DFT results

Calculations on K₂SmMoO₄(PO₄) [Ibca, No. 73] with r2SCAN (remark: without LO-TO splitting) yield a highest Γ-point phonon frequency of 1139 cm⁻¹.